Computed values

Within DFT (r2SCAN), Nb2V3As2 (C2/m) is found to have a bulk modulus B0 of 185 GPa.
Within OFR2, Cs2FeH4 (I4/mmm) (remark: doubtful: it includes the strain energy of another functional's geometry) is found to have an E_form of 0.04 eV atom⁻¹.